{"formula": "CrTaF6", "sg": "No. 123", "case": "P4/mmm site ordering, fraction of unlike pairs = 67%", "xc": "SevenNet-l3i5 (machine-learned potential)", "energy relative to the Fm-3m order [meV/atom]": 93.85}
{"formula": "Cs2PbHgCl6", "sg": "No. 123", "case": "P4/mmm site ordering, fraction of unlike pairs = 67%", "xc": "r²SCAN0", "remark": "doubtful: it includes the strain energy of another functional's geometry", "energy relative to the Fm-3m order [meV/atom]": 20.21}